C$_{22}$H$_{24}$S$_2$ [P-1, no. 2] was studied in r²SCAN+rVV10, where its electrons per atom (filled shells, C 2p) equals 3.1, its electrons per atom (filled shells, H 1s) equals 0.7, its band centre from the valence band top (filled shells, H 1s) equals -5.69 eV, its electrons per atom (filled shells, S 3p) equals 4.0 and its band centre from the valence band top (filled shells, S 3p) equals -4.08 eV. Within r²SCAN+rVV10, C15H12N2OS [P-1] is found to have an electrons per atom (filled shells, N 2p) of 3.4, a band centre from the valence band top (filled shells, N 2p) of -6.42 eV, an electrons per atom (filled shells, S 3p) of 4.4 and a band centre from the valence band top (filled shells, S 3p) of -1.36 eV. Within r2SCAN, SrMg5In2 [Immm] is found to have an electrons per atom (filled shells, In 5s) of 1.7, a band centre from the Fermi level (filled shells, In 5s) of -5.70 eV, an electrons per atom (filled shells, In 5p) of 3.8 and a band centre from the Fermi level (filled shells, In 5p) of -1.90 eV. Within r2SCAN, La$_2$CoCuGa [P2$_1$/m, no. 11] is found to have an electrons per atom (filled shells, Cu 3d) of 9.7, a band centre from the Fermi level (filled shells, Cu 3d) of -3.11 eV, an electrons per atom (filled shells, Ga 4s) of 1.2, a band centre from the Fermi level (filled shells, Ga 4s) of -6.26 eV, an electrons per atom (filled shells, Ga 4p) of 2.3 and a band centre from the Fermi level (filled shells, Ga 4p) of -2.10 eV.